At the r2SCAN+rVV10 level, IrBa6P2I3 [C2/m, #12] shows a ⟨V_Bader⟩(Ba) of 29.6 Å³, a ⟨V_Bader⟩(Ir) of 40.2 Å³, a ⟨V_Bader⟩(P) of 42.8 Å³ and a ⟨V_Bader⟩(I) of 53.3 Å³.
According to r2SCAN meta-GGA, Co21Ti2B6 [Fm-3m, #225] has a maximum on-site magnetic moment of 2.11 Bohr magnetons, a saturation magnetization of 1.06 T, an abs(P(EF)) of 47 % and an energetic preference for ferromagnetism over the lowest-lying alternative ordering of 19 meV per magnetic atom.
According to PET-MAD-S 1.6 (machine-learned potential), RaAs2O6 [P-31m, #162] has a C44 of 46.40 GPa, a Poisson's ratio (Voigt–Reuss–Hill average) of 0.280, a polycrystalline longitudinal sound velocity of 5.378 km/s, a transverse wave speed cT in a polycrystalline solid of 2.972 km/s and a Debye temperature derived from elastic moduli of 409.0 K.
At the r2SCAN + spin-orbit coupling level, Cd3MgSe4 [P-43m, #215] shows a carrier concentration n = p in the undoped material at 900 K of 3e+15 cm⁻³.
According to r2SCAN meta-GGA, a (10-17)-oriented surface of Ru4Ti3Si [R-3m, #166] has a WF of 3.5 eV.
According to DFT (PBEsol), a (10-12)-oriented surface of SnNb2B [P63/mmc, #194] has a surface formation energy of 2.2 J/m2.
According to r2SCAN meta-GGA, CrBiF6 [R-3, #148] (remark: without LO-TO splitting) has a highest-frequency Γ mode without LO–TO splitting of 577 cm⁻¹.
At the HSE06 with r2SCAN's spin-orbit shift level, MgBr2/MoSi2N4 bilayer shows a computed band gap of MoSi2N4 of 2.40 eV and a computed band gap of MgBr2 of 5.90 eV.